Calculated properties

With r2SCAN, we obtain for CaGa₄O₇ [Pmn2₁, orthorhombic] a rigidity modulus of 15.4 GPa, an E-modulus of 36.9 GPa, a Poisson ratio of 0.20, a mass density of 4.21 g/cc, a bulk modulus of 18.7 GPa and a universal anisotropic index of 2.5.

With r2SCAN, we obtain for DyUO₄ [I4₁/amd, tetragonal] a rigidity modulus of 71 GPa and an E-modulus of 192 GPa.

Calculations on Eu₆TeO₁₂ [R-3, rhombohedral] with r2SCAN yield a rigidity modulus of 65.7 GPa, an E-modulus of 170 GPa, a Poisson ratio of 0.30, a mass density of 7.48 g/cc, a bulk modulus of 139 GPa and a universal anisotropic index of 0.06.

With r2SCAN+rVV10, we obtain for CaCo [R-3m, rhombohedral] a rigidity modulus of 16.5 GPa, an E-modulus of 43.1 GPa, a Poisson ratio of 0.30, a mass density of 3.32 g/cc, a bulk modulus of 34.0 GPa and a universal anisotropic index of 3.2.

With r2SCAN+U, we obtain for YFe₃(BO₃)₄ [P3₁21, trigonal] a rigidity modulus of 68.9 GPa, an E-modulus of 181 GPa, a Poisson ratio of 0.32, a mass density of 4.11 g/cc, a bulk modulus of 158 GPa and a universal anisotropic index of 0.80.

Calculations on CaSb₂Te₄ [R-3m, rhombohedral] with r2SCAN+rVV10 yield a rigidity modulus of 20.0 GPa, an E-modulus of 49.6 GPa, a Poisson ratio of 0.24, a mass density of 5.72 g/cc, a bulk modulus of 30.8 GPa and a universal anisotropic index of 1.3.

Calculations on MgHf₂RhPt₂Sb₃ [P3m1, trigonal] with r2SCAN yield a rigidity modulus of 59 GPa and an E-modulus of 154 GPa.

With r2SCAN, we obtain for V6GaAs [Pm-3] a rigidity modulus of 69.0 GPa, an E-modulus of 185 GPa, a Poisson ratio of 0.34, a mass density of 7.05 g/cc, a bulk modulus of 193 GPa and a universal anisotropic index of 0.15.

With r2SCAN, we obtain for Pb₄TiO₆ [Cc, monoclinic] a rigidity modulus of 15.7 GPa, an E-modulus of 40.6 GPa, a Poisson ratio of 0.29, a mass density of 7.72 g/cc, a bulk modulus of 31.2 GPa and a universal anisotropic index of 0.58.

Calculations on CaZnPF [P4/nmm, tetragonal] with r2SCAN yield a rigidity modulus of 38.3 GPa, an E-modulus of 97.4 GPa, a Poisson ratio of 0.27, a mass density of 3.94 g/cc, a bulk modulus of 70.6 GPa and a universal anisotropic index of 0.60.

Calculations on SrCrTeO₆ [P-31c, trigonal] with r2SCAN yield a rigidity modulus of 47.2 GPa, an E-modulus of 123 GPa, a Poisson ratio of 0.31, a mass density of 4.93 g/cc, a bulk modulus of 95.9 GPa and a universal anisotropic index of 1.4.

Calculations on LaScGe [I4/mmm, tetragonal] with r2SCAN yield a rigidity modulus of 43.0 GPa, an E-modulus of 106 GPa, a Poisson ratio of 0.23, a mass density of 5.45 g/cc, a bulk modulus of 64.6 GPa and a universal anisotropic index of 0.22.

With r2SCAN, we obtain for BaAg2In5 [Immm] a rigidity modulus of 24.0 GPa, an E-modulus of 62.0 GPa, a Poisson ratio of 0.29, a mass density of 7.41 g/cc, a bulk modulus of 49.4 GPa and a universal anisotropic index of 0.18.

Calculations on Ag3Sc3SnSe8 [R-3m] with r2SCAN yield a rigidity modulus of 19.5 GPa, an E-modulus of 52.6 GPa, a Poisson ratio of 0.35, a mass density of 5.72 g/cc, a bulk modulus of 56.8 GPa and a universal anisotropic index of 1.7.

Calculations on Mn₃CoP₄ [Pm, monoclinic] with r2SCAN yield a rigidity modulus of 119 GPa, an E-modulus of 270 GPa, a Poisson ratio of 0.14, a mass density of 5.97 g/cc, a bulk modulus of 121 GPa and a universal anisotropic index of 0.25.

With r2SCAN+rVV10, we obtain for CaAu₃Ga₄ [P4/mmm, tetragonal] a rigidity modulus of 18 GPa and an E-modulus of 52 GPa.

Calculations on Ca4LaMg5 [P4/mmm] with r2SCAN yield a rigidity modulus of 15.8 GPa, an E-modulus of 39.8 GPa, a Poisson ratio of 0.26, a mass density of 2.22 g/cc, a bulk modulus of 27.6 GPa and a universal anisotropic index of 3.3.

Calculations on Ni₅(TeO₃)₄Br₂ [C2/c, monoclinic] with r2SCAN+U+rVV10 yield a rigidity modulus of 26 GPa and an E-modulus of 67 GPa.

With r2SCAN+U, we obtain for BaCoRuO₆ [P312, trigonal] a rigidity modulus of 39.9 GPa, an E-modulus of 106 GPa, a Poisson ratio of 0.33, a mass density of 5.23 g/cc, a bulk modulus of 92.8 GPa and a universal anisotropic index of 1.5.

With r2SCAN, we obtain for TaW₇ [P4/mmm, tetragonal] a rigidity modulus of 146 GPa, an E-modulus of 377 GPa, a Poisson ratio of 0.29, a mass density of 18.9 g/cc, a bulk modulus of 305 GPa and a universal anisotropic index of 0.05.

With r2SCAN, we obtain for Ba5O(PO4)3 [P63/m] a rigidity modulus of 28.8 GPa, an E-modulus of 75.7 GPa, a Poisson ratio of 0.32, a mass density of 4.65 g/cc, a bulk modulus of 68.5 GPa and a universal anisotropic index of 0.04.

With r2SCAN, we obtain for MnNi₂Ge₃ [Pnma, orthorhombic] a rigidity modulus of 58 GPa and an E-modulus of 149 GPa.

With r2SCAN, we obtain for YCu₃Au₂ [P6/mmm, hexagonal] a rigidity modulus of 46.4 GPa, an E-modulus of 124 GPa, a Poisson ratio of 0.34, a mass density of 11.1 g/cc, a bulk modulus of 129 GPa and a universal anisotropic index of 0.15.

With r2SCAN, we obtain for MnCo7 [Fm-3m] a rigidity modulus of 68 GPa and an E-modulus of 183 GPa.

Calculations on Y₂C₂Te [C2/c, monoclinic] with r2SCAN yield a rigidity modulus of 38.6 GPa, an E-modulus of 99.3 GPa, a Poisson ratio of 0.29, a mass density of 5.41 g/cc, a bulk modulus of 77.5 GPa and a universal anisotropic index of 1.2.

With r2SCAN, we obtain for Nb₆Ni₁₆Ge₇ [Fm-3m, cubic] a rigidity modulus of 96.9 GPa, an E-modulus of 253 GPa, a Poisson ratio of 0.31, a mass density of 9.09 g/cc, a bulk modulus of 218 GPa and a universal anisotropic index of 0.00.

Calculations on Cs₃KCd₂F₉ [P-3m1, trigonal] with r2SCAN yield a rigidity modulus of 19.0 GPa, an E-modulus of 49.8 GPa, a Poisson ratio of 0.31, a mass density of 4.81 g/cc, a bulk modulus of 43.9 GPa and a universal anisotropic index of 0.43.

Calculations on Sc₂NiCu₃ [R-3m, rhombohedral] with r2SCAN yield a rigidity modulus of 54.3 GPa, an E-modulus of 142 GPa, a Poisson ratio of 0.31, a mass density of 6.53 g/cc, a bulk modulus of 127 GPa and a universal anisotropic index of 0.32.

With r2SCAN, we obtain for Ti₅NbZn₄ [P4/mmm, tetragonal] a rigidity modulus of 41.7 GPa, an E-modulus of 112 GPa, a Poisson ratio of 0.34, a mass density of 6.20 g/cc, a bulk modulus of 115 GPa and a universal anisotropic index of 6.1.

With r2SCAN+rVV10, we obtain for Cs₂TlSb₇ [P-1, triclinic] a rigidity modulus of 3 GPa and an E-modulus of 7 GPa.

Calculations on C₃H₇CdNO₆ [Pna2₁, orthorhombic] with r2SCAN+rVV10 yield a rigidity modulus of 11.0 GPa, an E-modulus of 29.1 GPa, a Poisson ratio of 0.32, a mass density of 2.54 g/cc, a bulk modulus of 27.4 GPa and a universal anisotropic index of 0.17.

Calculations on CaZrSi2O7 [C2] with r2SCAN+rVV10 yield a rigidity modulus of 66 GPa and an E-modulus of 172 GPa.